At the hybrid DFT (HSE06) level, LuInV$_2$O$_8$ (space group I$\bar{4}$) shows a min. optical phonon freq. at Γ (imag. as negative) of 118.3 1/cm.